Calculated properties

compound; symmetry; case; theory; magnetic moment per atom [μB per atom]
Cu2ZrF8; No. 97; (101) surface plane, 4.7 Å thick film; r2SCAN+D3(BJ)-ATM; 0.18
MgCo4O8; R3m; -; r2SCAN+U; 0.00
delafossite AgInO2; -; -; HSE06+D3; 0.00
Rb2CuHgCl6; I4/mmm; -; r2SCAN+rVV10; 0.00
Ca2MnPt3Ge4; No. 115; -; DFT-r2SCAN; 0.34
CaLa2PtO6; No. 14; -; r2SCAN+rVV10; 0.00
Sc15Ti16N32; No. 115; -; DFT-r2SCAN; 0.00
Ni9ZnSb2; No. 123; -; DFT-r2SCAN; 0.08